First-principles data

| formula | space group | functional | result |
|---|---|---|---|
| Sr4SeTe3 | Cmmm | PBEsol | unit cell volume 553.1 Å³; number of formula units Z 2; volume per atom 34.57 Å³ |
| Cs4Ag3AuO4 | Fmm2 | PBE+D3(BJ) | unit cell volume (48 atoms) 1296 Å³ |
| TeF6 | Pnma | r2SCAN+rVV10 | unit cell volume (Z = 4) 384.7 Å³ |
| rhombohedral Y2Al2Se | R-3m, #166 | r2SCAN+SOC | unit cell volume (hexagonal axes) 348.7 Å³; number of atoms in the cell 15 |
| monoclinic BaAlSiN3 | P21, #4 | HSE06 | unit cell volume (12 atoms) 151.8 Å³ |
| cubic Ac2U2O7 | Fd-3m, #227 | r2SCAN+U | unit cell volume (Z = 8) 1492 Å³ |
| tetragonal SrBaSi | P42/mmc, #131 | PBEsol | unit cell volume 228.8 Å³; number of formula units Z 2; volume per atom 38.13 Å³ |
| InN | F-43m | vdW-DF-C09 | unit cell volume (Z = 4) 127.5 Å³ |